Simulation summary

With r²SCAN+SOC, we obtain for monoclinic Nb2MoTaTi2C6 (C2) a density of states N(E) averaged over approximately E_F ± 0.4 eV of 0.326 states/eV per atom.